Simulation summary

r2SCAN+SOC gives mobile electrons in As4Ba2In2Sr (C2/m) (remark: The undoped crystal's own electrons and holes change the coefficient by 10 μV/K or more up to 10¹⁸ per cm³ at 600 K and up to 10¹⁹ at 900 K, and the second set's often at heavier doping and lower temperature too. Those values hang on the gap, and on giving electrons and holes the same relaxation time. r2SCAN usually makes a gap too narrow. HSE06 gives these bands a gap of 0.73 eV) a peak relaxation-time-normalized power factor at 300 K of 9.5 ×10¹⁰ W/(m K² s), a peak relaxation-time-normalized power factor at 600 K of 24 ×10¹⁰ W/(m K² s) and a peak relaxation-time-normalized power factor at 900 K of 35 ×10¹⁰ W/(m K² s).
r2SCAN+SOC predicts that mobile electrons in HfS4Ti (P2/m) (remark: The undoped crystal's own electrons and holes change the coefficient by 10 μV/K or more up to 10¹⁹ per cm³ at 600 K and up to 10²⁰ at 900 K, and the second set's often at heavier doping and lower temperature too. Those values, of which some even have their sign reversed, hang on the gap, and on giving electrons and holes the same relaxation time. r2SCAN usually makes a gap too narrow. HSE06 gives these bands a gap of 1.08 eV) has a peak relaxation-time-normalized power factor at 300 K of 20 ×10¹⁰ W/(m K² s), a peak relaxation-time-normalized power factor at 600 K of 54 ×10¹⁰ W/(m K² s) and a peak relaxation-time-normalized power factor at 900 K of 79 ×10¹⁰ W/(m K² s).
HSE06+SOC gives mobile electrons in BaP3 (C2/m) a peak relaxation-time-normalized power factor at 300 K of 4.9 ×10¹⁰ W/(m K² s), a peak relaxation-time-normalized power factor at 600 K of 12 ×10¹⁰ W/(m K² s) and a peak relaxation-time-normalized power factor at 900 K of 21 ×10¹⁰ W/(m K² s).
HSE06+SOC predicts that electrons in CaLa2S2F4 (I4/mmm) has a peak relaxation-time-normalized power factor at 300 K of 4.4 ×10¹⁰ W/(m K² s), a peak relaxation-time-normalized power factor at 600 K of 11 ×10¹⁰ W/(m K² s) and a peak relaxation-time-normalized power factor at 900 K of 17 ×10¹⁰ W/(m K² s).
HSE06+SOC predicts that mobile electrons in Ba2PSbZn (P21/m) has a peak relaxation-time-normalized power factor at 300 K of 17 ×10¹⁰ W/(m K² s), a peak relaxation-time-normalized power factor at 600 K of 36 ×10¹⁰ W/(m K² s) and a peak relaxation-time-normalized power factor at 900 K of 50 ×10¹⁰ W/(m K² s).
HSE06+SOC predicts that mobile electrons in GaGeSe (R-3m) has a maximum PF/τ at 300 K with a Seebeck coefficient of at least 100 μV/K in magnitude of 1.3 ×10¹⁰ W/(m K² s).
r2SCAN+SOC predicts that mobile electrons in MgMoO4 (I41/amd) has a peak relaxation-time-normalized power factor at 300 K of 8.9 ×10¹⁰ W/(m K² s), a peak relaxation-time-normalized power factor at 600 K of 23 ×10¹⁰ W/(m K² s) and a peak relaxation-time-normalized power factor at 900 K of 30 ×10¹⁰ W/(m K² s).
r2SCAN+SOC predicts that p-type carriers in InO6Sr2Ta (I4/m) has a peak relaxation-time-normalized power factor at 300 K of 32 ×10¹⁰ W/(m K² s), a peak relaxation-time-normalized power factor at 600 K of 40 ×10¹⁰ W/(m K² s) and a peak relaxation-time-normalized power factor at 900 K of 44 ×10¹⁰ W/(m K² s).
HSE06+SOC gives p-type carriers in zincblende MgTe a peak relaxation-time-normalized power factor at 300 K of 8.3 ×10¹⁰ W/(m K² s), a peak relaxation-time-normalized power factor at 600 K of 25 ×10¹⁰ W/(m K² s) and a peak relaxation-time-normalized power factor at 900 K of 48 ×10¹⁰ W/(m K² s).
r2SCAN+SOC predicts that p-type carriers in Hg5SSe4 (R3m) (remark: The undoped crystal's own electrons and holes change the coefficient by 10 μV/K or more up to 10¹⁹ per cm³ at 300 K, up to 10²⁰ at 600 K and up to 10²⁰ at 900 K, and the second set's often at heavier doping and lower temperature too. Those values, of which some even have their sign reversed, hang on the overlap, and on giving electrons and holes the same relaxation time. r2SCAN can close a real gap) has a peak relaxation-time-normalized power factor at 300 K of 6.3 ×10¹⁰ W/(m K² s) and a peak relaxation-time-normalized power factor at 600 K of 19 ×10¹⁰ W/(m K² s).
HSE06+SOC gives mobile electrons in BaHgS2 (Pmc21) a peak relaxation-time-normalized power factor at 300 K of 2.7 ×10¹⁰ W/(m K² s), a peak relaxation-time-normalized power factor at 600 K of 6.8 ×10¹⁰ W/(m K² s) and a peak relaxation-time-normalized power factor at 900 K of 11 ×10¹⁰ W/(m K² s).
r2SCAN+SOC predicts that electrons in Mg2InVN4 (Pmn21) has a peak relaxation-time-normalized power factor at 300 K of 21 ×10¹⁰ W/(m K² s), a peak relaxation-time-normalized power factor at 600 K of 32 ×10¹⁰ W/(m K² s) and a peak relaxation-time-normalized power factor at 900 K of 34 ×10¹⁰ W/(m K² s).
r2SCAN+SOC gives p-type carriers in IrPSr (P213) (remark: The undoped crystal's own electrons and holes change the coefficient by 10 μV/K or more up to 10²¹ per cm³ at 300 K, up to 10²¹ at 600 K and up to 10²¹ at 900 K, and the second set's often at heavier doping and lower temperature too. Those values hang on the overlap, and on giving electrons and holes the same relaxation time. r2SCAN can close a real gap. HSE06 gives these bands no gap) a peak relaxation-time-normalized power factor at 300 K of 0.10 ×10¹⁰ W/(m K² s), a peak relaxation-time-normalized power factor at 600 K of 0.53 ×10¹⁰ W/(m K² s) and a peak relaxation-time-normalized power factor at 900 K of 1.8 ×10¹⁰ W/(m K² s).
r2SCAN+SOC gives electrons in TlClO4 (Pnma) a peak relaxation-time-normalized power factor at 300 K of 12 ×10¹⁰ W/(m K² s), a peak relaxation-time-normalized power factor at 600 K of 27 ×10¹⁰ W/(m K² s) and a peak relaxation-time-normalized power factor at 900 K of 34 ×10¹⁰ W/(m K² s).
r2SCAN+SOC predicts that mobile electrons in CaO4U (R-3m) (remark: The electrons are so heavy that they may hop rather than move in bands, which the calculation assumes) has a peak relaxation-time-normalized power factor at 300 K of 20 ×10¹⁰ W/(m K² s), a peak relaxation-time-normalized power factor at 600 K of 21 ×10¹⁰ W/(m K² s) and a peak relaxation-time-normalized power factor at 900 K of 19 ×10¹⁰ W/(m K² s).
HSE06 predicts that holes in Tb2SnS5 (Pbam) has a peak relaxation-time-normalized power factor at 300 K of 7.5 ×10¹⁰ W/(m K² s), a peak relaxation-time-normalized power factor at 600 K of 18 ×10¹⁰ W/(m K² s) and a peak relaxation-time-normalized power factor at 900 K of 24 ×10¹⁰ W/(m K² s).